Simulation summary

Compound & Symmetry & Theory & Remark & Result \\
\hline
Ag5Al6 & Immm & TM & - & cell volume V (22 atoms) 368.5 Å³; volume per atom 16.75 Å³ \\
Au$_3$Cu$_3$Sn$_2$ & Amm2 & DFT (PBE) & doubtful: it relaxed to a cell whose proportions differ from the given one's by over 8% & cell volume V 281.4 Å³; number of formula units Z 2; volume per atom 17.59 Å³ \\
Nb$_3$InN & Cmcm & HSE06 hybrid DFT & - & cell volume V (Z = 4) 316.4 Å³ \\
TaNbN$_2$ & Pmmn & MACE-MPA-0 (machine-learned potential) & - & cell volume V 86.70 Å³; number of formula units Z 2 \\
BaSrGeS$_4$ & P2$_1$/m & HSE06 hybrid DFT & - & cell volume V 376.2 Å³; number of formula units Z 2 \\
WPt$_2$Al & P4/mmm & r2SCAN meta-GGA & - & cell volume V 59.26 Å³; number of atoms in the cell 4 \\
CrFeCoNi & Pmm2 & MACE-MPA-0 (machine-learned potential) & - & cell volume V 44.61 Å³; number of formula units Z 1; volume per atom 11.15 Å³ \\
Zr$_2$S & P6$_3$/mmc & DFT (PBEsol) & - & cell volume V (6 atoms) 118.4 Å³; volume per atom 19.73 Å³ \\
Al$_4$Ga$_2$NP$_2$As$_3$ & Cm & DFT-LDA & - & cell volume V (Z = 2) 459.3 Å³ \\
Na$_5$LiTe$_6$ & P$\bar{6}$2m & PET-OMat-S (machine-learned potential) & - & cell volume V 387.8 Å³; number of atoms in the cell 12 \\
Zr$_5$Ti$_3$Co$_2$Ag$_6$ & I4mm & r2SCAN meta-GGA & - & cell volume V 576.1 Å³; number of formula units Z 2 \\
PbSnSTe & P2/m & r2SCAN meta-GGA & - & cell volume V 235.2 Å³; number of formula units Z 2 \\
Pd$_2$P$_4$S$_{11}$O & P2 & r2SCAN meta-GGA & - & cell volume V (18 atoms) 388.9 Å³; volume per atom 21.61 Å³ \\
Al5GaInP7 & No. 160 & HSE06 hybrid DFT & - & cell volume V (hexagonal axes, Z = 3) 890.2 Å³; volume per atom 21.20 Å³ \\
RbZnSbCl$_6$ & P312 & r²SCAN+rVV10 & - & cell volume V (9 atoms) 272.6 Å³ \\
MgRh$_2$Zn$_2$ & P4/mbm & r2SCAN meta-GGA & - & cell volume V (Z = 2) 145.3 Å³; volume per atom 14.53 Å³ \\
Li$_2$MgCdSb$_2$ & P$\bar{4}$m2 & MACE-MPA-0 (machine-learned potential) & - & cell volume V 147.8 Å³; number of formula units Z 1 \\
Cu$_3$PS$_4$ & Pmn2$_1$ & r2SCAN meta-GGA & - & cell volume V 275.2 Å³; number of atoms in the cell 16 \\
alpha-CaF$_2$ & - & WC & - & cell volume V (12 atoms) 160.2 Å³; volume per atom 13.35 Å³ \\
Cu2InGaSe2Te2 & C2 & r2SCAN meta-GGA & - & cell volume V 415.1 Å³; number of atoms in the cell 16 \\
Bi12GeO20 & I23 & DFT-LDA & - & cell volume V (66 atoms) 997.3 Å³ \\
Ba$_7$NiGe & P$\bar{6}$m2 & r2SCAN meta-GGA & - & cell volume V 469.9 Å³; number of formula units Z 1 \\
HfZr2SnTe8 & P2/m & rVV10 & - & cell volume V 389.0 Å³; number of atoms in the cell 12 \\
NiPtGe$_2$O$_6$ & Cmmm & r²SCAN+U & - & cell volume V 206.0 Å³; number of formula units Z 2; volume per atom 10.30 Å³ \\
Pt$_3$Pd$_4$ & R3 & HSE06 hybrid DFT & - & cell volume V (hexagonal axes) 313.7 Å³; number of formula units Z 3 \\
Cs$_2$SbCl$_6$ & I4$_1$/amd & MACE-MPA-0 (machine-learned potential) & - & cell volume V 2635 Å³; number of atoms in the cell 72; volume per atom 36.60 Å³ \\
CaMn$_2$P$_2$ & P$\bar{3}$m1 & r²SCAN+rVV10 & - & cell volume V 96.35 Å³; number of formula units Z 1 \\
Mg$_3$Hg$_2$Se$_5$ & I$\bar{4}$m2 & r²SCAN+rVV10 & - & cell volume V 543.9 Å³; number of atoms in the cell 20; volume per atom 27.19 Å³ \\
VCuNi & P-6m2 & optB86b-vdW & - & cell volume V 35.44 Å³; number of atoms in the cell 3; volume per atom 11.81 Å³ \\
Pr$_3$Si$_2$S$_8$Cl & C2/c & r²SCAN+rVV10 & - & cell volume V 1305 Å³; number of formula units Z 4 \\
Al$_6$TeSe$_2$S$_3$ & P3m1 & r²SCAN+D3(BJ) & - & cell volume V (12 atoms) 290.3 Å³; volume per atom 24.19 Å³ \\
NaTlSb$_2$Te$_4$ & C2/m & DFT (PBEsol) & - & cell volume V 506.7 Å³; number of atoms in the cell 16; volume per atom 31.67 Å³ \\